First-principles data

Compound	Method	Interfacial energy σ [J/m^2]
interface between Y3Si5 and Si(111), with interfacial Ba	r²SCAN	0.11